Calculated properties

| compound | symmetry | case | method | result |
|---|---|---|---|---|
| BaIr2Ni | R3m | - | DFT (LDA) | density of states within about 0.2 eV of the Fermi level 1.005 states/eV per atom; mean Fermi velocity 1.137 10⁵ m/s |
| Co$_2$Ni$_3$Al$_2$(001) | #12 | film thickness 11.2 Å | DFT-r2SCAN | density of states within about 0.2 eV of the Fermi level 0.651 states/eV per atom; spin polarisation near the Fermi level -35.29 %; largest spin moment on one atom 1.923 μB |
| WTaMoCo$_5$ | #8 | - | DFT-PBEsol | density of states within about 0.2 eV of the Fermi level 0.985 states/eV per atom |
| RuCo$_2$NiSi$_2$ | #156 | - | DFT-PBEsol | density of states within about 0.2 eV of the Fermi level 0.740 states/eV per atom; spin polarisation near the Fermi level -18.76 %; largest spin moment on one atom 0.398 μB; magnetocrystalline anisotropy (positive for an easy axis) -0.015 meV/atom; magnetocrystalline anisotropy per volume (positive for an easy axis) -0.224 MJ/m³; orbital moment of the most magnetic element 0.006 μB |
| TiZr$_5$C$_3$ | #146 | - | r2SCAN+SOC | density of states within about 0.2 eV of the Fermi level 0.600 states/eV per atom |
| BAl$_4$PSb$_4$ | #160 | - | DFT-r2SCAN | density of states within about 0.2 eV of the Fermi level 0.024 states/eV per atom |
| Mg$_2$Pt$_2$ZnIn | #115 | pressure: 8 GPa | DFT-PBEsol | density of states within about 0.2 eV of the Fermi level 0.402 states/eV per atom |
| La2CuZn | R3m | - | optPBE-vdW | density of states within about 0.2 eV of the Fermi level 1.120 states/eV per atom; mean Fermi velocity 2.717 10⁵ m/s |